{"formula": "PtSnSe", "sg": "R3", "xc": "GGA-PBE", "total spin moment [μB per formula unit]": 0.00}
{"formula": "CaSc2GaC", "sg": "P4/mmm, No. 123", "xc": "r2SCAN meta-GGA", "net moment [μB/formula unit]": 0.00}
{"formula": "2H-barium manganite", "sg": "P6_3/mmc, No. 194", "xc": "r2SCAN meta-GGA", "total spin moment [μB/formula unit]": 0.00}
{"formula": "RbVCl3", "sg": "P6_3/mmc, No. 194", "xc": "DFT-LDA", "remark": "not the ground state", "net moment [μB/formula unit]": 2.4}
{"formula": "TaMn2Ge", "sg": "Fm-3m, No. 225", "xc": "HSE06 hybrid DFT", "remark": "another spin order may be lower", "net magnetic moment [μB per formula unit]": 5.55}
{"formula": "Ac2AlTiO6", "sg": "C2/m", "xc": "r2SCAN+U", "net magnetic moment per f.u. [μ_B]": 1.0}
{"formula": "InCrO2", "sg": "C2/m", "xc": "WC", "total spin moment per formula unit [μB]": 0.00}
{"formula": "molybdenum tribromide", "sg": "Pmmn, No. 59", "xc": "vdW-DF2", "remark": "in its own antiferromagnetic order", "net moment [μB/formula unit]": 0.00}
{"formula": "Li3Sc5S8", "sg": "R-3m, No. 166", "xc": "r2SCAN meta-GGA", "total spin moment [μB per formula unit]": 0.00}
{"formula": "Ba3B2", "sg": "C2/m, No. 12", "xc": "r2SCAN meta-GGA", "net moment [μB/formula unit]": 0.23}
{"formula": "ZrCoH3", "sg": "Cmcm", "xc": "rSCAN", "remark": "other calculations of this phase find no net moment", "total magnetic moment [μB/formula unit]": 1.34}
{"formula": "ReRhCoSi", "sg": "F-43m", "xc": "r2SCAN meta-GGA", "remark": "another spin order may be lower", "total spin moment per formula unit [μB]": 4.52}
{"formula": "YCoF6", "sg": "R-3, No. 148", "xc": "DFT-LDA", "remark": "another spin order may be lower", "net magnetic moment per f.u. [μ_B]": 4.00}
{"formula": "La4Al", "sg": "C2/m, No. 12", "xc": "r2SCAN meta-GGA", "net magnetic moment [μB per formula unit]": 0.70}
{"formula": "Mn3Sn", "sg": "Pm-3m", "xc": "AM05", "remark": "not the ground state", "magnetic moment [μB/formula unit]": 9.46}
{"formula": "CaGe", "sg": "Pnma, No. 62", "xc": "r2SCAN meta-GGA", "total spin moment [μB/formula unit]": 0.00}
{"formula": "Sr2SiP4", "sg": "I-42d, No. 122", "xc": "GGA-PBEsol", "net magnetic moment [μB per formula unit]": 0.00}
{"formula": "Y2CoCrO6", "sg": "R-3, No. 148", "xc": "BEEF-vdW", "remark": "another spin order may be lower", "magnetic moment [μB/formula unit]": 3.0}
{"formula": "Rb4Ta3SbO12", "sg": "R3m", "xc": "HSE06 hybrid DFT", "net magnetic moment [μB/formula unit]": 0.00}
{"formula": "AgScS2", "sg": "P3m1, No. 156", "xc": "r2SCAN meta-GGA", "net magnetic moment per f.u. [μ_B]": 0.00}
{"formula": "Sr2CePtO6", "sg": "C2/m, No. 12", "xc": "r2SCAN meta-GGA", "total spin moment [μB/formula unit]": 0.00}
{"formula": "LaFeGe2O7", "sg": "P21/c", "xc": "r2SCAN+U", "net moment [μB/formula unit]": 0.00}
{"formula": "CuPtPSe2", "sg": "Cmc2_1, No. 36", "xc": "r2SCAN meta-GGA", "total magnetic moment [μB/formula unit]": 0.00}
{"formula": "Rh3Ni7", "sg": "C2/m, No. 12", "xc": "GGA-PBEsol", "magnetic moment per formula unit [μB]": 6.40}
{"formula": "CoPt3AgCd3", "sg": "P4mm, No. 99", "xc": "r2SCAN meta-GGA", "remark": "another spin order may be lower", "total magnetic moment [μB per formula unit]": 2.00}
{"formula": "CuCrTiO4", "sg": "C2/m", "xc": "r2SCAN+U", "remark": "the magnetic order is undecided", "magnetic moment [μB/formula unit]": 0.60}
{"formula": "H2S3Cl3F3", "sg": "P1", "xc": "r2SCAN+rVV10", "total magnetic moment [μB/formula unit]": 0.00}
{"formula": "K4MoO4", "sg": "P-1, No. 2", "xc": "r2SCAN meta-GGA", "magnetic moment [μB/formula unit]": 0.00}
{"formula": "Cs2K4Co2O5", "sg": "P4_2/mnm, No. 136", "xc": "r2SCAN meta-GGA", "total spin moment [μB/formula unit]": 0.00}
{"formula": "Sc(SCN)2Cl", "sg": "C2/m, No. 12", "xc": "r2SCAN+D4", "net magnetic moment [μB/formula unit]": 0.00}
{"formula": "B6N5", "sg": "P2_1/c, No. 14", "xc": "r2SCAN meta-GGA", "net magnetic moment [μB per formula unit]": 0.16}
{"formula": "BiNbO5", "sg": "P2_1/c, No. 14", "xc": "r2SCAN+rVV10", "total spin moment [μB per formula unit]": 0.00}